[PET-OMAD-S (machine-learned potential)] chalcopyrite CuTlTe2: volume of the unit cell = 492.3 Å³, number of atoms in the cell = 16, volume per atom = 30.77 Å³
[PET-MAD-S 1.6 (machine-learned potential)] Ga7P2As2Sb3 [I-4m2]: volume of the conventional unit cell = 685.9 Å³, number of formula units Z = 2